When FeRu3 (Pmm2) is calculated with DFT (r2SCAN), the energy of formation is 0.08 eV/atom. We ran MACE-MPA-0 (machine-learned potential) on HfNbSe6Sr2 (#123) and found that its energy of formation is -1.24 eV/atom. We ran optB86b-vdW on HfNb3Pd3Ti3Zr2 (#35) (remark: doubtful: it includes the strain energy of another functional's geometry) and found that its energy of formation is -0.34 eV/atom. When Ta3Fe6ZnGeSb (Imm2) is calculated with DFT (r2SCAN), the energy of formation is -0.02 eV/atom.